Br3 I2 In4 Tl1 (space group Imm2) was studied in PBEsol, where its mean nearest-neighbour (NN) distance of bromine for a coordination number of 6 equals 3.285 angstrom.